DFT results

CsCuUSe3 [#63] / r2SCAN+rVV10 / avg. Bader charge (Cs) 0.80 e / avg. Bader charge (Cu) 0.34 e / avg. Bader charge (U) 1.95 e / avg. Bader charge (Se) -1.03 e
WCrAl [#156] / r2SCAN / avg. Bader charge (W) -1.36 e / avg. Bader charge (Cr) 0.13 e / avg. Bader charge (Al) 1.23 e
Sc2RuAl3 [#194] / r2SCAN / avg. Bader charge (Sc) 1.48 e / avg. Bader charge (Ru) -3.97 e / avg. Bader charge (Al) 0.34 e
C12H6MnN2O4 [#15] / r2SCAN+rVV10 / avg. Bader charge (Mn) 1.60 e / avg. Bader charge (C) 0.46 e / avg. Bader charge (O) -1.28 e / avg. Bader charge (N) -1.33 e / avg. Bader charge (H) 0.11 e
AgSb [Cmcm] / r2SCAN+rVV10 / avg. Bader charge (Ag) -0.02 e / avg. Bader charge (Sb) 0.02 e
Fe6Ge2C [#123] / r2SCAN / avg. Bader charge (Fe) 0.36 e / avg. Bader charge (Ge) -0.39 e / avg. Bader charge (C) -1.41 e
Ca3In2O6 [#26] / r2SCAN / avg. Bader charge (Ca) 1.56 e / avg. Bader charge (In) 1.87 e / avg. Bader charge (O) -1.40 e
CdAl2Cl8 [#7] / r2SCAN+rVV10 / avg. Bader charge (Cd) 1.24 e / avg. Bader charge (Al) 2.46 e / avg. Bader charge (Cl) -0.77 e